Calculated properties

Ba2ScVO6 [No. 225]; r²SCAN; n-type DOS effective mass: 3.0 m_0; effective conduction band density of states (300 K): 1.3e+20 per cm³; energy separation to the next conduction band: 0.51 eV; hole effective mass mp*: 2.1 m_0; valence band DOS mass: 7.0 m_0; 300 K effective density of valence-band states NV: 4.7e+20 per cm³
ZnGa2VO6 [No. 15]; r2SCAN+U; net magnetic moment μ: 0.1 Bohr magnetons per atom
CuAsO4 [No. 109]; r²SCAN; hole effective mass in the ab plane: 1.4 m_0; hole eff. mass (c direction): 6.5 m_0
La4Si2O7S3 [No. 141], point defect Zr_La, 16h site at (0, 0.01, 0.34); r2SCAN with HSE06 band edges (remark: further charges may be stable); zero-phonon line for hole capture in charge state 0: 2.76 eV; relaxation energy for hole capture in charge state 0: 0.99 eV; mean energy of the phonons coupled to hole capture by a centre of charge 0: 29 meV; lower bound to the Huang-Rhys S factor for hole capture at a centre in charge state 0: 33.5; classical NMP hole-capture barrier (initial charge state 0): 0.80 eV; Eem (radiative h⁺ capture, initial charge 0): 1.78 eV
LiNiCl4 [No. 2]; HSE; maximum magnitude of the atomic-sphere moment μ(Ni): 1.10 Bohr magnetons
C6H6ClO2PSn [No. 2], Sn-119 Moessbauer spectrometry; r2SCAN+rVV10; Sn Mössbauer isomer shift with respect to CaSnO3 or SnO2: 3.30 mm/s; QS(Sn): 1.86 mm/s; Vzz(Sn): -22.3 ×10²¹ V/m²; tin electric field gradient (EFG) asymmetry parameter: 0.18
InWO4 [No. 65], calculated at 300 K; r2SCAN+U; median speed of the phonons responsible for heat conduction along the easiest heat-flow direction: 3.0 km/s; median phonon scattering time for heat-carrying modes in the direction of best heat conduction: 13 ps
PbVF6 [No. 148], lattice fixed to that of PbMoF6; GGA-PBEsol (remark: doubtful); largest on-site spin moment: 0.773 Bohr magnetons